First-principles data

Crystal, Symmetry, Theory, Result
CuGaRhO4, "P4_122, #91", r2SCAN+U, nearest neighbours (Cu–O) 1.99 Å; nearest neighbours (Ga–O) 1.99 Å; nearest neighbours (Rh–O) 2.03 Å
Sr2Pt(OH)8, "P2_1/c, #14", DFT-r2SCAN, "rms displacement at 298 K (Sr, a) 0.094 Å; rms displacement at 298 K (Sr, b) 0.096 Å; rms displacement at 298 K (Sr, c) 0.090 Å; rms displacement at 298 K (Pt, a) 0.075 Å; rms displacement at 298 K (Pt, b) 0.074 Å; rms displacement at 298 K (Pt, c) 0.075 Å"